DFT results

Crystal  Space group  Case  Method  Result  experiment
bridgmanite (MgSiO3)  Pnma  -  r²SCAN  enthalpy of formation -2.87 eV atom⁻¹  formation enthalpy -1445.1 kJ/mol (perovskite (orthorhombic), 298 K)
tantalum(IV) chloride  C2/m, No. 12  conduction-band electrons  HSE06 + SOC  (S²σ/τ)_max at T = 300 K 7.7 ×10¹⁰ W/(m K² s); (S²σ/τ)_max at T = 600 K 13 ×10¹⁰ W/(m K² s); (S²σ/τ)_max at T = 900 K 14 ×10¹⁰ W/(m K² s)  -
SiNF  Pmn2₁, No. 31  at a temperature of 300 K  r²SCAN+rVV10  frequency at 50% cumulative lattice thermal conductivity 259 cm-1; frequency at 90% cumulative lattice thermal conductivity 511 cm-1  -
Zr2N2Se  C2/m  -  HSE  highest Γ-point phonon frequency of the simulation cell 682.6 cm-1  -
(101̄0) lanthanum fluoroselenide surface  P6₃/mmc, No. 194  outermost layer F (out of LaF), subsurface La (out of LaF) and 2 Se  r²SCAN  out-of-plane displacement of outer fluorine atoms (positive away from the slab centre) -0.09 Å  -
CuC₄H₄O₄·H₂O  Pmn2₁, No. 31  -  HSE  calculated E_g 4.06 eV  -
AgNbTeO₆  P3̄1c, No. 163  -  r²SCAN  energy above hull (E_hull) 37 meV atom⁻¹; atomization energy per atom 4.74 eV atom⁻¹; crystallographic density D_x 5.72 g cm⁻³; E_form (SOC) -1.549 eV atom⁻¹  -
ZrCoPdIn  F4̄3m, No. 216  -  r²SCAN  Drude plasma energy ħΩ_p 3.43 eV; RMS Fermi velocity 4.73 ×10⁵ m/s; ρ_0λ product 20.2 ×10⁻¹⁶ Ω m²  -